DFT results

compound & symmetry & theory & VBM quasiparticle weight Z & quasi-particle pole strength at the conduction band bottom \\
\hline
TiF3 & Cmmm & GW (G0W0 from r²SCAN) & 0.63 & 0.67 \\